First-principles data

PdAl (space group P213) (-1% biaxial strain in the (001) plane) was studied in DFT-r2SCAN, where its lowest optical phonon at the zone centre (negative if imaginary) equals 129.5 cm⁻¹.
Within MACE-MPA-0 (machine-learned potential), CaPt3Sc2 (space group P4/mmm, no. 123) is found to have a lowest optical phonon at the zone centre (negative if imaginary) of 51.69 cm⁻¹.
Within rVV10, C28H22O2S4 (space group P2_1/c, no. 14) (at 2 GPa) is found to have a lowest optical phonon at the zone centre (negative if imaginary) of 15.81 cm⁻¹.
Within MACE-MPA-0 (machine-learned potential), MgNZr3 (space group Pm-3m, no. 221) is found to have a lowest optical phonon at the zone centre (negative if imaginary) of 138.0 cm⁻¹.
SbN9 (space group R-3) (at 2 GPa) was studied in r2SCAN+D3(BJ), where its lowest optical phonon at the zone centre (negative if imaginary) equals 74.69 cm⁻¹.
Pb2O3 (dilead trioxide) (space group P2_1/c, no. 14) (+3% uniaxial strain along [100]) was studied in DFT-PBEsol, where its lowest optical phonon at the zone centre (negative if imaginary) equals 38.14 cm⁻¹.
Within DFT-PBEsol, HgLi2SiTe4 (space group I-42m, no. 121) is found to have a lowest optical phonon at the zone centre (negative if imaginary) of 30.49 cm⁻¹.
Within DFT-r2SCAN, ordered SrZn0.5Cd0.5OSe (space group Cm, no. 8) (on the lattice of Sr2ZnCdO2Te2) is found to have a lowest optical phonon at the zone centre (negative if imaginary) of 50.92 cm⁻¹, a mean electronic relative permittivity of 4.637 and a long-wavelength refractive index (mean over directions) of 2.153.
ordered HgSe0.75Te0.25 (space group R3m, no. 160) was studied in BEEF-vdW, where its lowest optical phonon at the zone centre (negative if imaginary) equals 14.19 cm⁻¹.
Within DFT-r2SCAN, CNV2 (space group P-6m2, no. 187) is found to have a lowest optical phonon at the zone centre (negative if imaginary) of 297.8 cm⁻¹.
Within DFT-r2SCAN, GeS2 (germanium(IV) sulfide) (space group I-42d, no. 122) (at 6 GPa) is found to have a lowest optical phonon at the zone centre (negative if imaginary) of 120.8 cm⁻¹ and a lattice thermal conductivity across the c axis at 300 K of 5.809 W/(m K).
Within DFT-r2SCAN, orthorhombic tricopper germanide is found to have a lowest optical phonon at the zone centre (negative if imaginary) of 103.3 cm⁻¹.
ordered In0.5Al0.5Sn (space group P4/mmm, no. 123) was studied in DFT-PBEsol, where its lowest optical phonon at the zone centre (negative if imaginary) equals 44.48 cm⁻¹.
BaNi2P2 (space group I4/mmm) (+3.6% biaxial strain in the (001) plane, other dimensions held) was studied in CHGNet 0.3.0 (machine-learned potential), where its lowest optical phonon at the zone centre (negative if imaginary) equals 23.08 cm⁻¹.
FeMn4 (space group I4/m) (on the lattice of FeNi4) was studied in DFT-PBEsol, where its lowest optical phonon at the zone centre (negative if imaginary) equals 163.7 cm⁻¹.
ordered Ge0.6Sn0.4Se0.2Te0.8 (space group Cm, no. 8) was studied in PET-OMat-S (machine-learned potential), where its lowest optical phonon at the zone centre (negative if imaginary) equals 37.33 cm⁻¹.
PtS2Te2Ti (space group P3m1, no. 156) (on the lattice of SnPtS2Te2) was studied in r2SCAN+rVV10 (remark: doubtful: it relaxed to a cell whose proportions differ from the given one's by over 8%), where its lowest optical phonon at the zone centre (negative if imaginary) equals -97.43 cm⁻¹.
Within DFT-r2SCAN, PtTa (space group P4/mmm, no. 123) is found to have a lowest optical phonon at the zone centre (negative if imaginary) of 116.6 cm⁻¹.
C4N4PbS4Sr (space group C2, no. 5) was studied in DFT-r2SCAN, where its lowest optical phonon at the zone centre (negative if imaginary) equals 36.65 cm⁻¹.
Within DFT-PBEsol, AgPt2Sc (space group P4/mmm, no. 123) is found to have a lowest optical phonon at the zone centre (negative if imaginary) of 98.64 cm⁻¹.
ordered As2Se0.5S0.5 (space group P-1, no. 2) was studied in r2SCAN+rVV10, where its lowest optical phonon at the zone centre (negative if imaginary) equals 42.04 cm⁻¹.
BeHg4S5 (space group R3m, no. 160) was studied in PET-OMat-S (machine-learned potential), where its lowest optical phonon at the zone centre (negative if imaginary) equals 21.56 cm⁻¹.
Within PBEsol+U, CaF6Ni (space group R-3, no. 148) is found to have a lowest optical phonon at the zone centre (negative if imaginary) of 108.4 cm⁻¹, a mean electronic relative permittivity of 2.837 and a long-wavelength refractive index (mean over directions) of 1.684.
SrPt4O8 (space group R-3m) (on the lattice of SrNi4O8) was studied in MACE-MPA-0 (machine-learned potential), where its lowest optical phonon at the zone centre (negative if imaginary) equals -108.5 cm⁻¹.